Bi2PdHfSe6 (C2/m) by r2SCAN+rVV10 → total magnetic moment 0.00 μB/formula unit
CoNi3 (I4/mmm) by hybrid DFT (HSE06) → magnetic moment per formula unit 4.30 μB
Cu2SiSe2S (Cmc21) by HSE06+D3 → magnetic moment 0.00 μB per formula unit
Sc4ZrAlSi4 (Amm2) by DFT-PBE → magnetic moment per formula unit 0.00 μB